orthorhombic TiP2 (Pnma, orthorhombic) by DFT-r2SCAN => conventional cell volume (Z = 4) 170.5 Å³
triclinic AgCu2PO4 (P-1, triclinic) by r2SCAN+rVV10 => volume of the conventional unit cell 189.4 Å³, number of atoms in the cell 16
monoclinic V5Ru6Sb (C2/m, monoclinic) by DFT-r2SCAN => unit-cell volume (24 atoms) 335.0 Å³
trigonal TiMoN2 (P-3m1, trigonal) by DFT-PBE => cell volume V (Z = 4) 159.1 Å³, volume per atom 9.942 Å³
tetragonal CdNbPd2 (P4/mmm, tetragonal) by r2SCAN+rVV10 => unit cell volume (4 atoms) 65.10 Å³
rhombohedral Lu4Sn3PbO14 (R-3m, rhombohedral) by DFT-PBEsol => volume of the conventional unit cell (hexagonal axes) 836.2 Å³, number of formula units Z 3, volume per atom 12.67 Å³
BaSrIn6 (P-6m2) by DFT-r2SCAN => unit cell volume 245.9 Å³, number of formula units Z 1
tetragonal SrPbHf2O6 (I-42m, tetragonal) by DFT (LDA) => volume of the conventional unit cell (Z = 2) 265.1 Å³